First-principles data

- Hf2RhIrAs2 [Pm, No. 6], substitutional P on the As site, 1b lattice site, (x, y, z) = (0.62, 0.5, 0.38), growth limit where this defect forms most easily: r2SCAN with HSE06 band edges energy of defect formation with the Fermi level at the gap centre 0.65 eV
- BaSiN2 [Cmce], O on N's site, site 8f at 0 0.1 0.42, in the growth that favours it most: r2SCAN with HSE06 band edges energy of defect formation with the Fermi level at the gap centre 0.49 eV
- X2-Y2SiO5, substitutional Zr on the Y site, 8f (0.14, 0.12, 0.84), growth conditions giving the lowest defect formation energy: r2SCAN with HSE06 band edges energy of defect formation with the Fermi level at the gap centre -0.75 eV
- Cd2ZnTe3 [Cc, No. 9], missing Te atom, Wyckoff position 4a at (0.14, 0.08, 0.38), chemical potentials most favourable to the defect: r2SCAN+rVV10 with HSE06 band edges (remark: further charges may be stable) energy of defect formation with the Fermi level at the gap centre 1.83 eV
- BaLaAuTeSe2 [Cmcm], Sr on Au's site, in the growth that favours it most: r2SCAN+rVV10 with HSE06 band edges energy of defect formation with the Fermi level at the gap centre 3.28 eV
- Nb2SiTe4 [P2_1/c, No. 14], substitutional O on the Te site, Wyckoff position 4e (0.12, 0.73, 0.88), at the chemical potential limit most favorable to the defect: r2SCAN+rVV10 with HSE06 band edges energy of defect formation with the Fermi level at the gap centre 2.74 eV
- Cu2HfTe2S [C2/m, No. 12], antisite S on the Te sublattice, 4i site, fractional coordinates 0.07, 0, 0.79, growth regime where this defect forms most readily: r2SCAN with HSE06 band edges energy of defect formation with the Fermi level at the gap centre 0.24 eV
- brookite TiO2 [Pbca], F on O's site, site 8c at 0.18 0.51 0.35, in the growth that favours it most: r2SCAN with HSE06 band edges (remark: further charges may be stable) energy of defect formation with the Fermi level at the gap centre -1.47 eV
- Li8N2Te [I4_1md, No. 109], substitutional Mg on the Li site, 8b lattice site, (x, y, z) = (0, 0.15, 0.18), growth limit where this defect forms most easily: r2SCAN with HSE06 band edges (remark: further charges may be stable) energy of defect formation with the Fermi level at the gap centre 0.63 eV
- wolframite-type MgMoO4, substitutional Li on the Mg site, optimal growth conditions for forming the defect: r2SCAN with HSE06 band edges energy of defect formation with the Fermi level at the gap centre 0.94 eV
- Mg2B24C [P-4n2], Mg vacancy, site 2c at 0 0.5 0.25, in the growth that favours it most: r2SCAN with HSE06 band edges (remark: further charges may be stable) energy of defect formation with the Fermi level at the gap centre -0.79 eV
- HgCdTe2 [Pmn21], Hg vacancy, in the growth that favours it most: r2SCAN+rVV10 with HSE06 band edges energy of defect formation with the Fermi level at the gap centre 1.08 eV
- BiIn3S4 [Cc, No. 9], antisite S on the Bi sublattice, optimal growth conditions for forming the defect: r2SCAN+rVV10 with HSE06 band edges energy of defect formation with the Fermi level at the gap centre 0.78 eV
- Ba6Te3SeS2 [C2/m], Te vacancy, site 2a at 0 0 0, in the growth that favours it most: r2SCAN+rVV10 with HSE06 band edges (remark: further charges may be stable) energy of defect formation with the Fermi level at the gap centre -0.93 eV
- Y3O4Br [Cmcm, No. 63], native Y interstitial, optimal growth conditions for forming the defect: r2SCAN with HSE06 band edges energy of defect formation with the Fermi level at the gap centre -0.58 eV
- SrBiSe2F [P4/nmm], F vacancy, in the growth that favours it most: r2SCAN+rVV10 with HSE06 band edges (remark: By its imaginary polar vibration the perfect crystal would distort at 0 K, and these numbers are for the undistorted form) energy of defect formation with the Fermi level at the gap centre 0.30 eV